Computed values

isotropic Eliashberg theory in r2SCAN gives Pd8GaGe2 (C2/m) a r2SCAN superconducting transition temperature from isotropic Eliashberg theory of 0.4 K.

isotropic Eliashberg theory in r2SCAN predicts that Zr3CBi (Cmcm) has a r2SCAN superconducting transition temperature from isotropic Eliashberg theory of 0.3 K.

isotropic Eliashberg theory in r2SCAN gives Ta3B2S3 (P3m1) a r2SCAN superconducting transition temperature from isotropic Eliashberg theory of 0.2 K.